According to r2SCAN with the gap of G₀W₀@r2SCAN, with independent particles, trigonal PbBi2MgTi2O9 in P3c1 (gap: G0W0, wavelength: 450, height: 90) has a largest principal refractive index at 450 nm of 2.52.